[r²SCAN+U+rVV10] Cu2AsF6 [C2/c]: bare plasma frequency ωpl = 1.39 eV, r.m.s. Fermi speed = 2.07 ×10⁵ m/s, bulk resistivity × electron mean free path = 53.2 ×10⁻¹⁶ Ω m², min. plasma freq. = 0.11 eV, maximum plasma frequency = 2.37 eV, product of resistivity and electron mean free path along the most favourable axis = 18.4 ×10⁻¹⁶ Ω m²
[r2SCAN] tetragonal Ti5Fe4Ga [P4/mmm, #123]: bare plasma frequency ωpl = 3.70 eV, r.m.s. Fermi speed = 3.75 ×10⁵ m/s, bulk resistivity × electron mean free path = 15.5 ×10⁻¹⁶ Ω m², min. plasma freq. = 2.34 eV, maximum plasma frequency = 4.21 eV, product of resistivity and electron mean free path along the most favourable axis = 12.3 ×10⁻¹⁶ Ω m²
[r2SCAN] monoclinic Pd6CuTe [C2/m, #12]: bare plasma frequency ωpl = 3.71 eV, r.m.s. Fermi speed = 4.40 ×10⁵ m/s, bulk resistivity × electron mean free path = 16.9 ×10⁻¹⁶ Ω m², min. plasma freq. = 3.08 eV, maximum plasma frequency = 4.45 eV, product of resistivity and electron mean free path along the most favourable axis = 12.4 ×10⁻¹⁶ Ω m²
[r2SCAN] tetragonal FeCo6 [I4/mmm, #139]: bare plasma frequency ωpl = 7.40 eV, r.m.s. Fermi speed = 5.34 ×10⁵ m/s, bulk resistivity × electron mean free path = 6.46 ×10⁻¹⁶ Ω m², min. plasma freq. = 7.28 eV, maximum plasma frequency = 7.46 eV, product of resistivity and electron mean free path along the most favourable axis = 5.86 ×10⁻¹⁶ Ω m²
[r2SCAN] hexagonal RbNaHg4 [P6/mmm, #191]: bare plasma frequency ωpl = 4.36 eV, r.m.s. Fermi speed = 7.50 ×10⁵ m/s, bulk resistivity × electron mean free path = 20.3 ×10⁻¹⁶ Ω m², min. plasma freq. = 3.75 eV, maximum plasma frequency = 4.63 eV, product of resistivity and electron mean free path along the most favourable axis = 18.2 ×10⁻¹⁶ Ω m²
[r2SCAN] monoclinic Sr3Zn4Sn2 [C2/m, #12]: bare plasma frequency ωpl = 3.19 eV, r.m.s. Fermi speed = 5.34 ×10⁵ m/s, bulk resistivity × electron mean free path = 28.1 ×10⁻¹⁶ Ω m², min. plasma freq. = 2.51 eV, maximum plasma frequency = 3.61 eV, product of resistivity and electron mean free path along the most favourable axis = 20.6 ×10⁻¹⁶ Ω m²
[r²SCAN+rVV10] orthorhombic Ba6P3O [Cmc2_1, #36]: bare plasma frequency ωpl = 0.81 eV, r.m.s. Fermi speed = 1.83 ×10⁵ m/s, bulk resistivity × electron mean free path = 159 ×10⁻¹⁶ Ω m², min. plasma freq. = 0.72 eV, maximum plasma frequency = 0.89 eV, product of resistivity and electron mean free path along the most favourable axis = 116 ×10⁻¹⁶ Ω m²
[r2SCAN] monoclinic Y2Ni2Ir [C2/c, #15]: bare plasma frequency ωpl = 2.38 eV, r.m.s. Fermi speed = 2.49 ×10⁵ m/s, bulk resistivity × electron mean free path = 23.5 ×10⁻¹⁶ Ω m², min. plasma freq. = 2.04 eV, maximum plasma frequency = 2.75 eV, product of resistivity and electron mean free path along the most favourable axis = 19.4 ×10⁻¹⁶ Ω m²
[r2SCAN] orthorhombic Mg2InN [Cmcm, #63]: bare plasma frequency ωpl = 3.95 eV, r.m.s. Fermi speed = 9.82 ×10⁵ m/s, bulk resistivity × electron mean free path = 33.3 ×10⁻¹⁶ Ω m², min. plasma freq. = 0.45 eV, maximum plasma frequency = 5.09 eV, product of resistivity and electron mean free path along the most favourable axis = 20.7 ×10⁻¹⁶ Ω m²
[r2SCAN] tetragonal Ir4GaAl3 [P4/mmm, #123]: bare plasma frequency ωpl = 4.30 eV, r.m.s. Fermi speed = 6.89 ×10⁵ m/s, bulk resistivity × electron mean free path = 23.1 ×10⁻¹⁶ Ω m², min. plasma freq. = 4.21 eV, maximum plasma frequency = 4.35 eV, product of resistivity and electron mean free path along the most favourable axis = 22.6 ×10⁻¹⁶ Ω m²
[r2SCAN] trigonal Sr3Ni2Cu2P4 [P-3m1, #164]: bare plasma frequency ωpl = 3.14 eV, r.m.s. Fermi speed = 4.79 ×10⁵ m/s, bulk resistivity × electron mean free path = 25.5 ×10⁻¹⁶ Ω m², min. plasma freq. = 0.17 eV, maximum plasma frequency = 3.84 eV, product of resistivity and electron mean free path along the most favourable axis = 17.0 ×10⁻¹⁶ Ω m²
[r2SCAN] BaMgAl2Si [Imm2]: bare plasma frequency ωpl = 2.48 eV, r.m.s. Fermi speed = 4.88 ×10⁵ m/s, bulk resistivity × electron mean free path = 42.6 ×10⁻¹⁶ Ω m², min. plasma freq. = 1.89 eV, maximum plasma frequency = 3.13 eV, product of resistivity and electron mean free path along the most favourable axis = 29.1 ×10⁻¹⁶ Ω m²
[r2SCAN] monoclinic Pt3Si4 [C2/m, #12]: bare plasma frequency ωpl = 6.27 eV, r.m.s. Fermi speed = 9.05 ×10⁵ m/s, bulk resistivity × electron mean free path = 11.7 ×10⁻¹⁶ Ω m², min. plasma freq. = 4.91 eV, maximum plasma frequency = 6.91 eV, product of resistivity and electron mean free path along the most favourable axis = 9.83 ×10⁻¹⁶ Ω m²
[r2SCAN] monoclinic Sc3SbSe2 [C2/c, #15]: bare plasma frequency ωpl = 3.89 eV, r.m.s. Fermi speed = 4.92 ×10⁵ m/s, bulk resistivity × electron mean free path = 17.0 ×10⁻¹⁶ Ω m², min. plasma freq. = 3.29 eV, maximum plasma frequency = 4.34 eV, product of resistivity and electron mean free path along the most favourable axis = 14.2 ×10⁻¹⁶ Ω m²
[r2SCAN] Zr2AuZn2 [C2/m]: bare plasma frequency ωpl = 3.11 eV, r.m.s. Fermi speed = 3.00 ×10⁵ m/s, bulk resistivity × electron mean free path = 16.3 ×10⁻¹⁶ Ω m², min. plasma freq. = 2.60 eV, maximum plasma frequency = 3.61 eV, product of resistivity and electron mean free path along the most favourable axis = 12.5 ×10⁻¹⁶ Ω m²
[r2SCAN] AgZn2Al2 [R-3m]: bare plasma frequency ωpl = 7.67 eV, r.m.s. Fermi speed = 12.4 ×10⁵ m/s, bulk resistivity × electron mean free path = 10.9 ×10⁻¹⁶ Ω m², min. plasma freq. = 7.47 eV, maximum plasma frequency = 8.06 eV, product of resistivity and electron mean free path along the most favourable axis = 9.68 ×10⁻¹⁶ Ω m²
[r2SCAN] monoclinic Au12Zn5Al2 [C2/m, #12]: bare plasma frequency ωpl = 5.49 eV, r.m.s. Fermi speed = 9.00 ×10⁵ m/s, bulk resistivity × electron mean free path = 15.5 ×10⁻¹⁶ Ω m², min. plasma freq. = 5.33 eV, maximum plasma frequency = 5.63 eV, product of resistivity and electron mean free path along the most favourable axis = 15.0 ×10⁻¹⁶ Ω m²
[r2SCAN] La21Mn8C12Bi7 [Fm-3m]: bare plasma frequency ωpl = 0.68 eV, r.m.s. Fermi speed = 1.14 ×10⁵ m/s, bulk resistivity × electron mean free path = 132 ×10⁻¹⁶ Ω m²
[r2SCAN] hexagonal La2Pd2SiAs [P-6m2, #187]: bare plasma frequency ωpl = 3.11 eV, r.m.s. Fermi speed = 4.62 ×10⁵ m/s, bulk resistivity × electron mean free path = 26.7 ×10⁻¹⁶ Ω m², min. plasma freq. = 0.86 eV, maximum plasma frequency = 3.76 eV, product of resistivity and electron mean free path along the most favourable axis = 18.8 ×10⁻¹⁶ Ω m²
[r²SCAN+rVV10] K6PtAs2 [R-3m]: bare plasma frequency ωpl = 0.25 eV, r.m.s. Fermi speed = 1.84 ×10⁵ m/s, min. plasma freq. = 0.21 eV, maximum plasma frequency = 0.32 eV
[r2SCAN] orthorhombic BaAgGa2Ge [Imm2, #44]: bare plasma frequency ωpl = 3.91 eV, r.m.s. Fermi speed = 6.91 ×10⁵ m/s, bulk resistivity × electron mean free path = 22.9 ×10⁻¹⁶ Ω m², min. plasma freq. = 3.21 eV, maximum plasma frequency = 4.55 eV, product of resistivity and electron mean free path along the most favourable axis = 17.4 ×10⁻¹⁶ Ω m²
[r2SCAN] orthorhombic SrAg5Al2 [Immm, #71]: bare plasma frequency ωpl = 5.73 eV, r.m.s. Fermi speed = 8.02 ×10⁵ m/s, bulk resistivity × electron mean free path = 12.8 ×10⁻¹⁶ Ω m², min. plasma freq. = 4.51 eV, maximum plasma frequency = 6.31 eV, product of resistivity and electron mean free path along the most favourable axis = 10.8 ×10⁻¹⁶ Ω m²
[r2SCAN] monoclinic Ca6PdAg3 [P2_1/m, #11]: bare plasma frequency ωpl = 2.64 eV, r.m.s. Fermi speed = 3.64 ×10⁵ m/s, bulk resistivity × electron mean free path = 28.0 ×10⁻¹⁶ Ω m², min. plasma freq. = 2.49 eV, maximum plasma frequency = 2.74 eV, product of resistivity and electron mean free path along the most favourable axis = 25.8 ×10⁻¹⁶ Ω m²
[r2SCAN] monoclinic Gd3CoNi [C2/m, #12]: bare plasma frequency ωpl = 2.54 eV, r.m.s. Fermi speed = 2.68 ×10⁵ m/s, bulk resistivity × electron mean free path = 22.3 ×10⁻¹⁶ Ω m², min. plasma freq. = 2.09 eV, maximum plasma frequency = 2.91 eV, product of resistivity and electron mean free path along the most favourable axis = 17.7 ×10⁻¹⁶ Ω m²
[r2SCAN] orthorhombic La2Zn5Pb [Cmcm, #63]: bare plasma frequency ωpl = 2.79 eV, r.m.s. Fermi speed = 3.68 ×10⁵ m/s, bulk resistivity × electron mean free path = 27.0 ×10⁻¹⁶ Ω m², min. plasma freq. = 1.90 eV, maximum plasma frequency = 3.65 eV, product of resistivity and electron mean free path along the most favourable axis = 16.6 ×10⁻¹⁶ Ω m²
[r2SCAN] VFe14Al [Cmmm]: bare plasma frequency ωpl = 3.89 eV, r.m.s. Fermi speed = 3.60 ×10⁵ m/s, bulk resistivity × electron mean free path = 14.0 ×10⁻¹⁶ Ω m², min. plasma freq. = 3.77 eV, maximum plasma frequency = 4.11 eV, product of resistivity and electron mean free path along the most favourable axis = 12.3 ×10⁻¹⁶ Ω m²
[r2SCAN] trigonal Zr2Rh3Zn [P-3m1, #164]: bare plasma frequency ωpl = 3.60 eV, r.m.s. Fermi speed = 3.44 ×10⁵ m/s, bulk resistivity × electron mean free path = 14.2 ×10⁻¹⁶ Ω m², min. plasma freq. = 3.50 eV, maximum plasma frequency = 3.65 eV, product of resistivity and electron mean free path along the most favourable axis = 14.0 ×10⁻¹⁶ Ω m²
[r2SCAN] Rh3Sb2As2 [P21/c]: bare plasma frequency ωpl = 2.75 eV, r.m.s. Fermi speed = 3.12 ×10⁵ m/s, bulk resistivity × electron mean free path = 22.6 ×10⁻¹⁶ Ω m², min. plasma freq. = 2.48 eV, maximum plasma frequency = 2.95 eV, product of resistivity and electron mean free path along the most favourable axis = 19.7 ×10⁻¹⁶ Ω m²
[r2SCAN] tetragonal La2Ag3ZnSn4 [P-4m2, #115]: bare plasma frequency ωpl = 3.79 eV, r.m.s. Fermi speed = 7.02 ×10⁵ m/s, bulk resistivity × electron mean free path = 27.8 ×10⁻¹⁶ Ω m², min. plasma freq. = 1.63 eV, maximum plasma frequency = 4.49 eV, product of resistivity and electron mean free path along the most favourable axis = 20.8 ×10⁻¹⁶ Ω m²
[r2SCAN] orthorhombic Sr2In [Cmcm, #63]: bare plasma frequency ωpl = 3.23 eV, r.m.s. Fermi speed = 5.37 ×10⁵ m/s, bulk resistivity × electron mean free path = 28.0 ×10⁻¹⁶ Ω m², min. plasma freq. = 2.25 eV, maximum plasma frequency = 4.31 eV, product of resistivity and electron mean free path along the most favourable axis = 17.9 ×10⁻¹⁶ Ω m²
[r2SCAN] orthorhombic Ce3Pb3Sn4 [Cmmm, #65]: bare plasma frequency ωpl = 3.25 eV, r.m.s. Fermi speed = 4.59 ×10⁵ m/s, bulk resistivity × electron mean free path = 23.6 ×10⁻¹⁶ Ω m², min. plasma freq. = 2.63 eV, maximum plasma frequency = 3.66 eV, product of resistivity and electron mean free path along the most favourable axis = 19.7 ×10⁻¹⁶ Ω m²
[r2SCAN] Mn3Pd4Ag [Pmmm]: bare plasma frequency ωpl = 4.26 eV, r.m.s. Fermi speed = 7.06 ×10⁵ m/s, bulk resistivity × electron mean free path = 21.1 ×10⁻¹⁶ Ω m², min. plasma freq. = 3.43 eV, maximum plasma frequency = 4.71 eV, product of resistivity and electron mean free path along the most favourable axis = 17.9 ×10⁻¹⁶ Ω m²